Computed values

r²SCAN predicts that the (100) surface of TiRh3 (space group Pm-3m) (ending in 2 Rh over TiRh) has an electron work function of 4.71 eV.
r²SCAN predicts that Co₂B (312) (space group No. 140) has an electron work function of 4.76 eV.
r²SCAN+SOC predicts that La₃Al₃Si (010) (space group No. 44) (t_film = 8.8 Å) has an electron work function of 3.38 eV.
r²SCAN+rVV10 gives Ti₃CBi (111) (space group No. 221) an electron work function of 4.30 eV.